Calculated properties

According to r2SCAN+U, tetragonal PbCu<sub>2</sub>O<sub>4</sub> (I4<sub>1</sub>/a) has a conventional cell volume (Z = 4) of 305.2 Å³.

At the SevenNet-l3i5 (machine-learned potential) level, cubic BaCaRuAlO<sub>6</sub> (F-43m) (remark: not the ground state) shows a conventional cell volume of 481.8 Å³ and a number of formula units Z of 4.